Ba6SnNb4O18 [R-3m] was studied in r²SCAN, where its bulk elastic modulus equals 127 GPa. GeNbTe₆ [#6] was studied in r2SCAN+D4, where its bulk elastic modulus equals 28 GPa.